[r²SCAN] Sc₄PtIn₃ (P4/mmm): DOS at the Fermi level = 0.65 per eV per atom
[r2SCAN+rVV10] CsTbSiS₄ (P2₁2₁2₁), T/K = 300: frequency below which phonons contribute 50% of κ_L = 36 cm-1, frequency below which phonons contribute 90% of κ_L = 117 cm-1
[r2SCAN+rVV10] K₆MnS₄ (P6₃mc), T/K = 300: lattice thermal conductivity along the a axis = 1.4 W m-1 K-1, κ_lat (b axis) = 1.4 W m-1 K-1, κ_ph ∥ c = 1.4 W m-1 K-1
[GGA-PBEsol] LuNiF6 (R-3): lowest optical phonon frequency at Γ (imaginary shown as negative) = 85.44 cm-1